Simulation summary

At the r2SCAN level, MnMg4Se5 [Cm, #8] shows a site-averaged Mn spin moment (incl. induced contributions) of 4.95 Bohr magnetons.